Computed values

| compound | symmetry | case | theory | remark | result |
|---|---|---|---|---|---|
| P63/mmc Er(10-11) on Pnma TiSi(001) | - | - | r2SCAN+rVV10 | - | work of separation 3.00 J/m²; shortest distance across 2.78 Å; contact potential -0.717 eV |
| orthorhombic Sr2ZnSi | Amm2 | - | r2SCAN | - | formation energy -0.38 eV per atom |
| monoclinic lithium dititanate | C2/m | - | r2SCAN | - | electron density of states mass 3.5 m_e; effective density of conduction states at 300 K 1.7e+20 per cm³; distance to the next conduction band 0.73 eV; hole mass 2.6 m_e; hole density of states mass 6.1 m_e; effective density of valence states at 300 K 3.7e+20 per cm³ |
| monoclinic Y2AuZn | Pm | - | MACE-MPA-0 (machine-learned potential) | doubtful | lowest optical phonon at the zone centre (negative if imaginary) 77.09 cm⁻¹ |
| monoclinic LuInSc2Tl4Se8 | C2/m | - | EV93 | - | reflectance at 589 nm 32.38 %; refractive index at 589 nm 3.622; extinction coefficient at 589 nm 0.252; refractive index at 193 nm 1.128; extinction coefficient at 193 nm 1.916 |
| orthorhombic CaLaMg4Pt2 | Amm2 | - | r2SCAN | - | states at the Fermi level 0.59 per eV per atom |
| tetragonal V2ReRu | P4/mmm | - | r2SCAN | - | permittivity at 633 nm (ε1) 3.0; permittivity at 633 nm (ε2) 34 |
| ZrAs2Se | P4mm | - | r2SCAN+rVV10 | - | colour CIELAB (L*) 73; colour CIELAB (a*) 6; colour CIELAB (b*) 1; colour CIELAB (C*) 6 |
| cubic Ga4As3P | P-43m | Nd_Ga defect, in the growth that favours it most | r2SCAN with HSE06 band edges | - | formation energy with Fermi level at valence band top (charge +1) 3.18 eV; formation energy with Fermi level at valence band top (charge 0) 2.85 eV; formation energy with Fermi level at valence band top (charge -1) 5.10 eV; formation energy with Fermi level at valence band top (charge -2) 6.94 eV |
| rhombohedral SrY(BO3)2 | R-3 | - | r2SCAN | - | width of hyperbolic range 0.03 eV; mean interband ε2 from 800 to 2500 nm 2.1 |
| orthorhombic RbLuZnS3 | Cmcm | - | r2SCAN+rVV10 | - | elastic constant (C44) 9.2 GPa; elastic constant (C55) 34.4 GPa; elastic constant (C66) 21.3 GPa |
| monoclinic C2N2O6S2 | C2/c | - | MACE-MPA-0+D3(BJ) (machine-learned potential) | doubtful: it relaxed to a cell whose proportions differ from the given one's by over 8% | formation energy -0.79 eV per atom |
| trigonal Al3As2Sb | P3m1 | +2% biaxial strain in the (0001) plane, other dimensions held | PBEsol | - | energy relative to the unstrained cell 9.140 meV/atom; mean in-plane stress, positive in tension 2.855 GPa |
| cubic Ba2PdInO6 | Fm-3m | - | r2SCAN | - | electrons per atom (filled shells, In 5p) 0.7; band centre from the Fermi level (filled shells, In 5p) -3.82 eV; electrons per atom (filled shells, O 2p) 5.0; band centre from the Fermi level (filled shells, O 2p) -1.86 eV |
| Al2O3 | Pna21 | interstitial O | r2SCAN with HSE06 band edges | further charges may be stable | transition level above valence band (0/-2) 3.45 eV; transition level below conduction band (0/-2) 3.55 eV |
| triclinic C3H10CaCl2N2O4 | P-1 | electron carriers | r2SCAN+SOC | The electrons are so heavy that they may hop rather than move in bands, which the calculation assumes | Seebeck coefficient at 600 K (doping 1e+18 per cm³) -762 μV/K; Seebeck coefficient at 600 K (doping 1e+19 per cm³) -563 μV/K; Seebeck coefficient at 600 K (doping 1e+20 per cm³) -365 μV/K; Seebeck coefficient at 600 K (doping 1e+21 per cm³) -170 μV/K |